compound; space group; theory; hybrid-DFT (HSE06) adsorption energy for *S [eV]
Ag5In3(221) surface; C2/c, #15; the study of adsorption in HSE06 (starting from r2SCAN's structures); -0.489